Computed values

When fcc Pd (111)/hexagonal BN (0001) is calculated with r²SCAN+rVV10 (remark: this method failed a lab check: work of separation), the work of separation is 0.65 J/m2. When 1T-PtTe₂ (0001)/hexagonal MnAs (101̄1) is calculated with r²SCAN+rVV10, the work of separation is 1.00 J/m2, the shortest nearest-neighbour distance across the interface is 2.65 Å and the work function difference (PtTe₂ minus MnAs) is 0.962 eV. When cubic YSe (100)/trigonal Nd₂O₂S (0001) is calculated with r²SCAN+rVV10 (remark: this method failed a lab check: work of separation), the work of separation is 0.89 J/m2. We ran r²SCAN+rVV10 on tetragonal Ti₅Te₄ (100)/orthorhombic SiS₂ (110) (remark: this method failed a lab check: work of separation) and found that its work of separation is 0.13 J/m2. We ran r²SCAN+rVV10 on rutile IrO₂ (100)/rhombohedral Ni₃C (011̄2) and found that its work of separation is 3.18 J/m2, its shortest nearest-neighbour distance across the interface is 1.89 Å and its work function difference (IrO₂ minus Ni₃C) is 1.41 eV. We ran r²SCAN+rVV10 on monoclinic TaSb₂ (201̄)/antiperovskite Ti₃InN (110), fit 4 and found that its work of separation is 2.86 J/m2, its shortest nearest-neighbour distance across the interface is 2.63 Å and its work function difference (TaSb₂ minus Ti₃InN) is 1.43 eV. When P-3m1 MgBr2(0001) on F-43m GaAs(110), fit 3 is calculated with r²SCAN+rVV10, the work of separation is 0.163 J/m2, the shortest nearest-neighbour distance across the interface is 3.59 Å and the interface dipole Δ is -0.0806 eV. We ran r²SCAN+rVV10 on Fd-3m Ge(110) on Pm-3m UO3(110) and found that its work of separation is 1.14 J/m2, its shortest nearest-neighbour distance across the interface is 1.87 Å and its interface dipole Δ is -0.512 eV. We ran r²SCAN+rVV10 on fcc Pt (111)/hexagonal BeO (112̄0) (remark: this method failed a lab check: work of separation) and found that its work of separation is 0.906 J/m2. When P-31m Ta2N(10-10) on F-43m SiC(110) is calculated with r²SCAN+rVV10 (remark: this method failed a lab check: work of separation), the work of separation is 3.64 J/m2. We ran r²SCAN+rVV10 on orthorhombic CaZrO₃ (001)/cubic ZnGa₂O₄ (110) and found that its work of separation is 2.51 J/m2, its shortest nearest-neighbour distance across the interface is 1.86 Å and its interface dipole Δ is -1.59 eV. When monoclinic Ga₂S₃ (010)/cubic SnTe (100) is calculated with r²SCAN+rVV10, the work of separation is 0.23 J/m2, the shortest nearest-neighbour distance across the interface is 2.60 Å and the interface dipole Δ is 1.31 eV. When cubic HfW₂ (111)/monoclinic MnPS₃ (001) is calculated with r²SCAN+rVV10 (remark: this method failed a lab check: work of separation), the work of separation is 3.25 J/m2. We ran r²SCAN+rVV10 on Sb(0001) on HfO2(100) (polar orthorhombic hafnia structure) (remark: this method failed a lab check: a work of adhesion's change between two substrates) and found that its work of separation is 0.420 J/m2, its work of adhesion (capped at twice the metal surface energy) is 0.416 J/m2 and its wetting angle θ is 67.3 deg. When P21/c LaTaO4(001) on Pnnm OsAs2(010) is calculated with r²SCAN+rVV10, the work of separation is 0.56 J/m2, the shortest nearest-neighbour distance across the interface is 1.79 Å and the interface dipole Δ is -1.81 eV. When P63/m AcBr3(11-20) on I4/mmm Ca4As2O(001) is calculated with r²SCAN+rVV10, the work of separation is 0.24 J/m2, the shortest nearest-neighbour distance across the interface is 2.93 Å and the interface dipole Δ is 0.53 eV. When F-43m ZnTe(100) on P4/nmm BiOCl(001) is calculated with r²SCAN+rVV10, the work of separation is 0.200 J/m2, the shortest nearest-neighbour distance across the interface is 3.23 Å and the interface dipole Δ is 0.177 eV. When Sb (0001)/AlF₃ (112̄0) is calculated with r²SCAN+rVV10 (remark: this method failed a lab check: a work of adhesion's change between two substrates), the work of separation is 0.21 J/m2, the work of adhesion (capped at twice the metal surface energy) is 0.21 J/m2 and the wetting angle θ is 107 deg. When hexagonal TaS₂ (0001)/cubic ScAs (100) is calculated with r²SCAN+rVV10, the work of separation is 0.712 J/m2, the shortest nearest-neighbour distance across the interface is 2.75 Å and the work function difference (TaS₂ minus ScAs) is 1.70 eV. When hexagonal Cr₂AlC (0001)/cubic Xe (111) is calculated with r²SCAN+rVV10 (remark: this method failed a lab check: work of separation), the work of separation is 0.155 J/m2. We ran r²SCAN+rVV10 on Pnnm FeAs2(010) on F-43m GaP(110) and found that its work of separation is 1.61 J/m2, its shortest nearest-neighbour distance across the interface is 2.37 Å and its interface dipole Δ is -0.23 eV. We ran r²SCAN+rVV10 on cubic ZrB₁₂ (100)/orthorhombic InGaN₂ (010) [wurtzite (10-10)] (remark: this method failed a lab check: work of separation) and found that its work of separation is 2.98 J/m2. When P63/mmc Zr2InN(0001) on Fm-3m Cu(111) is calculated with r²SCAN+rVV10, the work of separation is 4.08 J/m2, the shortest nearest-neighbour distance across the interface is 2.56 Å and the work function difference (Zr₂InN minus Cu) is -0.325 eV. We ran r²SCAN+rVV10 on P213 CoSi(111) on Immm Ti3B4(001), fit 2 and found that its work of separation is 4.31 J/m2, its shortest nearest-neighbour distance across the interface is 2.23 Å and its work function difference (CoSi minus Ti₃B₄) is 1.10 eV. We ran r²SCAN+rVV10 on bilayer TiS2 (remark: this method failed a lab check: work of separation) and found that its work of separation is 0.323 J/m2. When TiAl(101) on B-ended TiB2(0001) (aluminium diboride structure) is calculated with r²SCAN+rVV10, the work of separation is 5.24 J/m2, the work of adhesion (capped at twice the metal surface energy) is 4.09 J/m2, the wetting angle θ is 0 deg and the interfacial distance is 1.88 Å. When Fm-3m Pt(100) on Im-3m W(100), fit 2 is calculated with r²SCAN+rVV10, the work of separation is 5.90 J/m2, the shortest nearest-neighbour distance across the interface is 2.46 Å and the work function difference (Pt minus W) is 1.36 eV. When Cmc21 MoP2(010) on Cmcm CrB(111) is calculated with r²SCAN+rVV10, the work of separation is 2.27 J/m2, the shortest nearest-neighbour distance across the interface is 1.93 Å and the work function difference (MoP₂ minus CrB) is -0.227 eV. We ran r²SCAN+rVV10 on Pm-3m LaB6(111) on P-3m1 ZrS2(0001) (remark: this method failed a lab check: work of separation) and found that its work of separation is 0.55 J/m2. When trigonal MgI₂ (0001)/orthorhombic Rb₂PtS₂ (001), fit 3 is calculated with r²SCAN+rVV10, the work of separation is 0.217 J/m2, the shortest nearest-neighbour distance across the interface is 3.64 Å and the interface dipole Δ is 0.878 eV. When tetragonal AlInP₂ (001) [zincblende (100)]/cubic CaTe (100) is calculated with r²SCAN+rVV10, the work of separation is 0.505 J/m2, the shortest nearest-neighbour distance across the interface is 2.87 Å and the interface dipole Δ is 0.587 eV. When Fm-3m LaBi(100) on P21/c NdPO4(001) is calculated with r²SCAN+rVV10 (remark: this method failed a lab check: work of separation), the work of separation is 0.99 J/m2.